According to HSE06 with spin–orbit coupling, electrons in rhombohedral Ga3O3(PO4) (R3m) has a Seebeck coefficient at 900 K and a carrier concentration of 1e+18 cm⁻³ of -506 uV/K, a Seebeck coefficient at 900 K and a carrier concentration of 1e+19 cm⁻³ of -310 uV/K and a Seebeck coefficient at 900 K and a carrier concentration of 1e+20 cm⁻³ of -134 uV/K.

At the r²SCAN with spin–orbit coupling level, holes in monoclinic KCu3Se2 (C2/m) (remark: The undoped crystal's own electrons and holes change the coefficient by 10 μV/K or more up to 10¹⁹ per cm³ at 600 K and up to 10²⁰ at 900 K, and the second set's often at heavier doping and lower temperature too. Those values, of which some even have their sign reversed, hang on the gap, and on giving electrons and holes the same relaxation time. r2SCAN usually makes a gap too narrow. HSE06 gives these bands a gap of 1.02 eV) shows a Seebeck coefficient at 900 K and a carrier concentration of 1e+18 cm⁻³ of -101 uV/K, a Seebeck coefficient at 900 K and a carrier concentration of 1e+19 cm⁻³ of 50 uV/K, a Seebeck coefficient at 900 K and a carrier concentration of 1e+20 cm⁻³ of 315 uV/K and a Seebeck coefficient at 900 K and a carrier concentration of 1e+21 cm⁻³ of 154 uV/K.

According to HSE06 with spin–orbit coupling, electrons in tetragonal AgZn2AlTe4 (I-42m) has a Seebeck coefficient at 900 K and a carrier concentration of 1e+18 cm⁻³ of -415 uV/K, a Seebeck coefficient at 900 K and a carrier concentration of 1e+19 cm⁻³ of -234 uV/K and a Seebeck coefficient at 900 K and a carrier concentration of 1e+20 cm⁻³ of -137 uV/K.

According to HSE06 with spin–orbit coupling, electrons in orthorhombic SrBiGaO4 (Cmcm) has a Seebeck coefficient at 900 K and a carrier concentration of 1e+18 cm⁻³ of -596 uV/K, a Seebeck coefficient at 900 K and a carrier concentration of 1e+19 cm⁻³ of -398 uV/K, a Seebeck coefficient at 900 K and a carrier concentration of 1e+20 cm⁻³ of -211 uV/K and a Seebeck coefficient at 900 K and a carrier concentration of 1e+21 cm⁻³ of -82 uV/K.

At the r²SCAN with spin–orbit coupling level, holes in tetragonal BaMg2Pb2 (P4/nmm) (remark: The undoped crystal's own electrons and holes change the coefficient by 10 μV/K or more up to 10²¹ per cm³ at 300 K, up to 10²¹ at 600 K and up to 10²¹ at 900 K, and the second set's often at heavier doping and lower temperature too. Those values, of which some even have their sign reversed, hang on the overlap, and on giving electrons and holes the same relaxation time. r2SCAN can close a real gap. HSE06 gives these bands no gap) shows a Seebeck coefficient at 900 K and a carrier concentration of 1e+18 cm⁻³ of -43 uV/K, a Seebeck coefficient at 900 K and a carrier concentration of 1e+19 cm⁻³ of -43 uV/K, a Seebeck coefficient at 900 K and a carrier concentration of 1e+20 cm⁻³ of -46 uV/K and a Seebeck coefficient at 900 K and a carrier concentration of 1e+21 cm⁻³ of -61 uV/K.

According to r²SCAN with spin–orbit coupling, electrons in rhombohedral NaInO2 (R-3m) has a Seebeck coefficient at 900 K and a carrier concentration of 1e+18 cm⁻³ of -484 uV/K, a Seebeck coefficient at 900 K and a carrier concentration of 1e+19 cm⁻³ of -290 uV/K and a Seebeck coefficient at 900 K and a carrier concentration of 1e+20 cm⁻³ of -119 uV/K.

At the r²SCAN with spin–orbit coupling level, electrons in K2NiF4-type Ca2GeO4 (I4/mmm) shows a Seebeck coefficient at 900 K and a carrier concentration of 1e+18 cm⁻³ of -542 uV/K, a Seebeck coefficient at 900 K and a carrier concentration of 1e+19 cm⁻³ of -345 uV/K and a Seebeck coefficient at 900 K and a carrier concentration of 1e+20 cm⁻³ of -165 uV/K.

At the HSE06 level, electrons in double perovskite Cs2NaTbCl6 shows a Seebeck coefficient at 900 K and a carrier concentration of 1e+18 cm⁻³ of -788 uV/K, a Seebeck coefficient at 900 K and a carrier concentration of 1e+19 cm⁻³ of -590 uV/K, a Seebeck coefficient at 900 K and a carrier concentration of 1e+20 cm⁻³ of -392 uV/K and a Seebeck coefficient at 900 K and a carrier concentration of 1e+21 cm⁻³ of -199 uV/K.

According to HSE06 with spin–orbit coupling, holes in sanmartinite (ZnWO4) has a Seebeck coefficient at 900 K and a carrier concentration of 1e+18 cm⁻³ of 848 uV/K, a Seebeck coefficient at 900 K and a carrier concentration of 1e+19 cm⁻³ of 650 uV/K, a Seebeck coefficient at 900 K and a carrier concentration of 1e+20 cm⁻³ of 452 uV/K and a Seebeck coefficient at 900 K and a carrier concentration of 1e+21 cm⁻³ of 254 uV/K.

According to HSE06 with spin–orbit coupling, electrons in tetragonal SrSn3Te4 (P4/mmm) has a Seebeck coefficient at 900 K and a carrier concentration of 1e+18 cm⁻³ of 22 uV/K, a Seebeck coefficient at 900 K and a carrier concentration of 1e+19 cm⁻³ of -248 uV/K, a Seebeck coefficient at 900 K and a carrier concentration of 1e+20 cm⁻³ of -201 uV/K and a Seebeck coefficient at 900 K and a carrier concentration of 1e+21 cm⁻³ of -124 uV/K.

According to r²SCAN with spin–orbit coupling, electrons in MoZn7 (Fm-3m) (remark: The undoped crystal's own electrons and holes change the coefficient by 10 μV/K or more up to 10²¹ per cm³ at 300 K, up to 10²¹ at 600 K and up to 10²¹ at 900 K, and the second set's often at heavier doping and lower temperature too. Those values, of which some even have their sign reversed, hang on the overlap, and on giving electrons and holes the same relaxation time. HSE06 gives these bands no gap) has a Seebeck coefficient at 900 K and a carrier concentration of 1e+18 cm⁻³ of 4 uV/K, a Seebeck coefficient at 900 K and a carrier concentration of 1e+19 cm⁻³ of 4 uV/K, a Seebeck coefficient at 900 K and a carrier concentration of 1e+20 cm⁻³ of 4 uV/K and a Seebeck coefficient at 900 K and a carrier concentration of 1e+21 cm⁻³ of 4 uV/K.

At the HSE06 with spin–orbit coupling level, holes in orthorhombic SrAg2GeS4 (I222) shows a Seebeck coefficient at 900 K and a carrier concentration of 1e+18 cm⁻³ of 538 uV/K, a Seebeck coefficient at 900 K and a carrier concentration of 1e+19 cm⁻³ of 342 uV/K and a Seebeck coefficient at 900 K and a carrier concentration of 1e+20 cm⁻³ of 160 uV/K.

At the r²SCAN with spin–orbit coupling level, electrons in monoclinic Sr2ZnTeO6 (C2/m) shows a Seebeck coefficient at 900 K and a carrier concentration of 1e+18 cm⁻³ of -506 uV/K, a Seebeck coefficient at 900 K and a carrier concentration of 1e+19 cm⁻³ of -310 uV/K and a Seebeck coefficient at 900 K and a carrier concentration of 1e+20 cm⁻³ of -134 uV/K.

At the r²SCAN with spin–orbit coupling level, holes in monoclinic BaZr2F10 (C2/c) (remark: The holes are so heavy that they may hop rather than move in bands, which the calculation assumes) shows a Seebeck coefficient at 900 K and a carrier concentration of 1e+18 cm⁻³ of 892 uV/K, a Seebeck coefficient at 900 K and a carrier concentration of 1e+19 cm⁻³ of 693 uV/K, a Seebeck coefficient at 900 K and a carrier concentration of 1e+20 cm⁻³ of 495 uV/K and a Seebeck coefficient at 900 K and a carrier concentration of 1e+21 cm⁻³ of 298 uV/K.

At the r²SCAN with spin–orbit coupling level, electrons in Zn2MoO4(TeO3) (P21) shows a Seebeck coefficient at 900 K and a carrier concentration of 1e+18 cm⁻³ of -789 uV/K, a Seebeck coefficient at 900 K and a carrier concentration of 1e+19 cm⁻³ of -591 uV/K, a Seebeck coefficient at 900 K and a carrier concentration of 1e+20 cm⁻³ of -393 uV/K and a Seebeck coefficient at 900 K and a carrier concentration of 1e+21 cm⁻³ of -200 uV/K.

According to r²SCAN with spin–orbit coupling, electrons in monoclinic Sr2LaSbO6 (P21/c) has a Seebeck coefficient at 900 K and a carrier concentration of 1e+18 cm⁻³ of -677 uV/K, a Seebeck coefficient at 900 K and a carrier concentration of 1e+19 cm⁻³ of -480 uV/K, a Seebeck coefficient at 900 K and a carrier concentration of 1e+20 cm⁻³ of -290 uV/K and a Seebeck coefficient at 900 K and a carrier concentration of 1e+21 cm⁻³ of -130 uV/K.

At the r²SCAN with spin–orbit coupling level, electrons in pyrochlore Ca2Nb2O7 shows a Seebeck coefficient at 900 K and a carrier concentration of 1e+18 cm⁻³ of -720 uV/K, a Seebeck coefficient at 900 K and a carrier concentration of 1e+19 cm⁻³ of -522 uV/K, a Seebeck coefficient at 900 K and a carrier concentration of 1e+20 cm⁻³ of -328 uV/K and a Seebeck coefficient at 900 K and a carrier concentration of 1e+21 cm⁻³ of -164 uV/K.

According to HSE06 with spin–orbit coupling, electrons in hexagonal Sc2(SeO3)3 (P63/m) has a Seebeck coefficient at 900 K and a carrier concentration of 1e+18 cm⁻³ of -673 uV/K, a Seebeck coefficient at 900 K and a carrier concentration of 1e+19 cm⁻³ of -475 uV/K, a Seebeck coefficient at 900 K and a carrier concentration of 1e+20 cm⁻³ of -280 uV/K and a Seebeck coefficient at 900 K and a carrier concentration of 1e+21 cm⁻³ of -104 uV/K.

At the r²SCAN with spin–orbit coupling level, holes in In2S5 (Cc) shows a Seebeck coefficient at 900 K and a carrier concentration of 1e+18 cm⁻³ of 750 uV/K, a Seebeck coefficient at 900 K and a carrier concentration of 1e+19 cm⁻³ of 554 uV/K, a Seebeck coefficient at 900 K and a carrier concentration of 1e+20 cm⁻³ of 356 uV/K and a Seebeck coefficient at 900 K and a carrier concentration of 1e+21 cm⁻³ of 156 uV/K.

According to HSE06, holes in Tm(HCO2)3 (R3m) has a Seebeck coefficient at 900 K and a carrier concentration of 1e+18 cm⁻³ of 857 uV/K, a Seebeck coefficient at 900 K and a carrier concentration of 1e+19 cm⁻³ of 658 uV/K, a Seebeck coefficient at 900 K and a carrier concentration of 1e+20 cm⁻³ of 460 uV/K and a Seebeck coefficient at 900 K and a carrier concentration of 1e+21 cm⁻³ of 260 uV/K.

At the HSE06 with spin–orbit coupling level, holes in monoclinic C4H14O6P2Sn (P21/c) (remark: The holes are so heavy that they may hop rather than move in bands, which the calculation assumes) shows a Seebeck coefficient at 900 K and a carrier concentration of 1e+18 cm⁻³ of 775 uV/K, a Seebeck coefficient at 900 K and a carrier concentration of 1e+19 cm⁻³ of 576 uV/K, a Seebeck coefficient at 900 K and a carrier concentration of 1e+20 cm⁻³ of 377 uV/K and a Seebeck coefficient at 900 K and a carrier concentration of 1e+21 cm⁻³ of 174 uV/K.

According to r²SCAN with spin–orbit coupling, holes in trigonal Sr2CaSe3 (P-3m1) has a Seebeck coefficient at 900 K and a carrier concentration of 1e+18 cm⁻³ of 646 uV/K, a Seebeck coefficient at 900 K and a carrier concentration of 1e+19 cm⁻³ of 448 uV/K, a Seebeck coefficient at 900 K and a carrier concentration of 1e+20 cm⁻³ of 255 uV/K and a Seebeck coefficient at 900 K and a carrier concentration of 1e+21 cm⁻³ of 100 uV/K.

According to HSE06 with spin–orbit coupling, holes in orthorhombic SrPtO3 (Cmcm) has a Seebeck coefficient at 900 K and a carrier concentration of 1e+18 cm⁻³ of 839 uV/K, a Seebeck coefficient at 900 K and a carrier concentration of 1e+19 cm⁻³ of 641 uV/K, a Seebeck coefficient at 900 K and a carrier concentration of 1e+20 cm⁻³ of 442 uV/K and a Seebeck coefficient at 900 K and a carrier concentration of 1e+21 cm⁻³ of 242 uV/K.

At the r²SCAN with spin–orbit coupling level, electrons in ZnAl4O7 (C2/c) shows a Seebeck coefficient at 900 K and a carrier concentration of 1e+18 cm⁻³ of -524 uV/K, a Seebeck coefficient at 900 K and a carrier concentration of 1e+19 cm⁻³ of -328 uV/K and a Seebeck coefficient at 900 K and a carrier concentration of 1e+20 cm⁻³ of -148 uV/K.